Simulation summary

Within r²SCAN, BaRh2SnSb (space group P4/nmm) is found to have an ω<sub>p</sub> of 3.61 eV, a root-mean-square Fermi velocity of 3.96 ×10⁵ m/s, a figure of merit ρ<sub>0λ</sub> of 16.6 ×10⁻¹⁶ Ω m², a smallest intraband plasma frequency of 2.17 eV, a largest principal value of ω<sub>p</sub> of 4.15 eV and a best-axis ρλ of 12.8 ×10⁻¹⁶ Ω m². the Yb-Mo-Al compound YbMo<sub>2</sub>Al<sub>4</sub> (space group I4/mmm, #139) was studied in r²SCAN, where its ω<sub>p</sub> equals 2.96 eV, its root-mean-square Fermi velocity equals 2.38 ×10⁵ m/s, its figure of merit ρ<sub>0λ</sub> equals 16.5 ×10⁻¹⁶ Ω m², its smallest intraband plasma frequency equals 2.82 eV, its largest principal value of ω<sub>p</sub> equals 3.03 eV and its best-axis ρλ equals 15.3 ×10⁻¹⁶ Ω m².